Simulation summary

PBEsol, with HSE06's band energies run on Cu2Al2TeSe3 in C2 finished: acoustic-phonon contribution to the hole resistivity, to the nearest 5% = 5 %, hole momentum relaxation time = 65 fs, hole mobility along the highest-mobility axis (full matrix elements) = 220 cm²/Vs, magnitude of the Seebeck coefficient at a hole concentration of 10¹⁸ cm⁻³ in that model = 420 μV/K, density of states effective mass m*d of holes from HSE06 bands = 0.70 m₀, hole mobility weighted by the density-of-states effective mass to the power 3/2 = 88 cm²/Vs